DFT results

Crystal; Symmetry; Method; Result
LuBi3O4Cl4; Amm2; r2SCAN+rVV10; "m*_DOS,h 3.3 m_0; Nv at room temperature 1.5e+20 cm^-3; energy separation between the two highest valence bands 0.21 eV"
LiRhCl4; P2/m; r2SCAN+rVV10; "m*_DOS,h 6.1 m_0; Nv at room temperature 3.8e+20 cm^-3; energy separation between the two highest valence bands 0.02 eV"
IrSbS4; C2/m; r2SCAN+rVV10; "m*_DOS,h 3.8 m_0; Nv at room temperature 1.9e+20 cm^-3; energy separation between the two highest valence bands 0.33 eV"
AgHBr; Fmmm; r2SCAN+rVV10; "m*_DOS,h 4.5 m_0; Nv at room temperature 2.4e+20 cm^-3; energy separation between the two highest valence bands 0.00 eV"
hoernesite (Mg3(AsO4)2·8H2O); -; r2SCAN+rVV10; "m*_DOS,h 12 m_0; Nv at room temperature 1.1e+21 cm^-3; energy separation between the two highest valence bands 0.01 eV"
ZrGeTeSe3; Cmc2_1; r2SCAN+rVV10; "m*_DOS,h 0.82 m_0; Nv at room temperature 1.9e+19 cm^-3; energy separation between the two highest valence bands 0.10 eV"
C8H6O6Pb; P-1; r2SCAN+rVV10; "m*_DOS,h 10 m_0; Nv at room temperature 8.1e+20 cm^-3; energy separation between the two highest valence bands 0.27 eV"
C16H6CoN10; P2_1/c; r2SCAN+rVV10; "m*_DOS,h 4.0 m_0; Nv at room temperature 2e+20 cm^-3; VB1–VB2 splitting in the spin channel of the VBM 0.24 eV"
PbSnI4; C2/m; r2SCAN+rVV10; "m*_DOS,h 1.9 m_0; Nv at room temperature 6.6e+19 cm^-3; energy separation between the two highest valence bands 0.44 eV"
In2ZrI4Cl2; C2/m; r2SCAN+rVV10; "m*_DOS,h 3.2 m_0; Nv at room temperature 1.5e+20 cm^-3; energy separation between the two highest valence bands 0.15 eV"
GaAlS3; P2_1/m; r2SCAN+rVV10; "m*_DOS,h 2.7 m_0; Nv at room temperature 1.1e+20 cm^-3; energy separation between the two highest valence bands 0.65 eV"
MnIF; P2_1/c; r2SCAN+U+rVV10; "m*_DOS,h 9.2 m_0; Nv at room temperature 7e+20 cm^-3; VB1–VB2 splitting in the spin channel of the VBM 0.00 eV"
C8H6CdCl2N4; Cmcm; r2SCAN+rVV10; "m*_DOS,h 5.8 m_0; Nv at room temperature 3.5e+20 cm^-3; energy separation between the two highest valence bands 0.03 eV"
plumbous oxide; Pmn2_1; r2SCAN+rVV10; "m*_DOS,h 1.9 m_0; Nv at room temperature 6.3e+19 cm^-3; energy separation between the two highest valence bands 1.18 eV"
PaS3; P2_1/m; r2SCAN+rVV10; "m*_DOS,h 5.3 m_0; Nv at room temperature 3.1e+20 cm^-3; energy separation between the two highest valence bands 0.11 eV"
Sb3AsS6; Cmc2_1; r2SCAN+rVV10; "m*_DOS,h 2.9 m_0; Nv at room temperature 1.2e+20 cm^-3; energy separation between the two highest valence bands 0.00 eV"